Simulation summary

| compound | space group | case | theory | result |
|---|---|---|---|---|
| Pb5S2SeTe2 | C2/m | (010) surface, 4.4 Å film | hybrid DFT (HSE06) | theoretical direct band gap 1.957 eV |
| triclinic Se2F | P1 | - | DFT (r2SCAN) | index of refraction (polarization at polar angle 69° from z, azimuth −94° from x) 1.988; index of refraction (polarization at polar angle 77° from z, azimuth 1° from x) 2.478; index of refraction (polarization at polar angle 26° from z, azimuth 121° from x) 3.409 |
| tetragonal Pd5Y4La | P4/mmm | - | DFT (r2SCAN) | theoretical band gap E_g 0.00 eV |
| triclinic Ta4Al4NdCa7O24 | P1 | - | r2SCAN+U | atomic volume 11.2 Å³ per atom |
| rhombohedral Au4B | R-3m | - | SCAN+rVV10 | theoretical band gap E_g 0.00 eV |
| tetragonal Zn4CuIr3 | I4/mmm | - | DFT (r2SCAN) | atomic volume 13.3 Å³ per atom |
| monoclinic WTiAs4 | Cm | - | DFT (r2SCAN) | solar absorptance of an opaque sample 50 %; T_vis of a 10 nm film 19 %; hyperbolic bandwidth 0.00 eV; mean ε2 over 800–2500 nm (interband only, no Drude term) 17 |
| hexagonal Au3Fe2Ge | P63/mmc | lattice parameters set to Fe2Cu3Ge values | DFT (PBEsol) | total magnetic moment per atom 0.82 μB/atom |
| Ta3W | P4/mmm | - | DFT (r2SCAN) | ΔE_f -0.05 eV per atom |
| K2NaPb2Cl8 | P-1 | - | PET-MAD-S 1.6 (machine-learned potential) | atomic volume 36.6 Å³ per atom |
| AcRhTcO6 | P312 | - | DFT (r2SCAN) | electron mass m* in the basal (ab) plane 1.6 m0; electron mass parallel to the c-axis 11 m0 |
| tetragonal InAlNi2Ta2 | P-4m2 | - | SevenNet-l3i5 (machine-learned potential) | single-crystal elastic constant C44 1.24 GPa; Hill-averaged Poisson ratio 0.447; polycrystalline P-wave velocity 3.840 km/s; transverse elastic wave velocity in the polycrystal 1.186 km/s; Θ_D (elastic) 157.0 K |